We ran BEEF-vdW on monoclinic Al3Cu2CoTiScLi in #6 and found that its unit cell volume (Z = 1) is 133.7 Å³ and its volume per atom is 14.86 Å³.
When monoclinic Hg4TeSeS2 in #8 is calculated with GGA-PBEsol, the unit cell volume is 455.9 Å³ and the number of formula units Z is 2.
We ran PET-OMAD-S (machine-learned potential) on TaW4 in R-3m and found that its volume of the unit cell (hexagonal axes, 15 atoms) is 240.5 Å³ and its volume per atom is 16.03 Å³.
We ran PET-OMAD-S (machine-learned potential) on monoclinic Hf2O3 in #12 and found that its volume of the conventional unit cell is 250.8 Å³ and its number of atoms in the cell is 20.
When orthorhombic AgScSTe in #25 is calculated with WC, the unit cell volume is 89.36 Å³, the number of atoms in the cell is 4 and the volume per atom is 22.34 Å³.
When white tin (Sn) is calculated with GGA-PBEsol, the volume of the unit cell (4 atoms) is 107.4 Å³.
We ran r²SCAN on orthorhombic Nb2KRbO6 in #38 and found that its unit cell volume is 267.2 Å³ and its number of formula units Z is 2.
We ran r²SCAN on monoclinic Rh2YSb in #11 and found that its unit cell volume (Z = 2) is 151.4 Å³.
We ran r²SCAN on cubic ScHf3N4 in #221 and found that its unit-cell volume is 91.95 Å³ and its number of atoms in the cell is 8.
We ran HSE on monoclinic Mg3Sr2BaO6 in #5 and found that its cell volume is 379.2 Å³, its number of atoms in the cell is 24 and its volume per atom is 15.80 Å³.
We ran SCAN on C15 Al2Ca in #227 and found that its volume of the unit cell is 505.9 Å³, its number of formula units Z is 8 and its volume per atom is 21.08 Å³.
We ran r²SCAN on monoclinic Pd3Li2As2O12 in #10 and found that its unit cell volume is 219.8 Å³, its number of atoms in the cell is 19 and its volume per atom is 11.57 Å³.
When MgO in F-43m is calculated with GGA-PBEsol, the cell volume (Z = 4) is 95.76 Å³ and the volume per atom is 11.97 Å³.
When rhombohedral Sn15HfMg16O48 in #146 is calculated with r²SCANh, the conventional cell volume (hexagonal axes, Z = 3) is 2686 Å³.
We ran r²SCAN+rVV10 on NaGe3SbTe5 in R3m and found that its cell volume (hexagonal axes, 30 atoms) is 855.0 Å³.
We ran revPBE+D3(BJ) on monoclinic AgLiGeS3 in #4 and found that its unit-cell volume is 242.2 Å³, its number of atoms in the cell is 12 and its volume per atom is 20.18 Å³.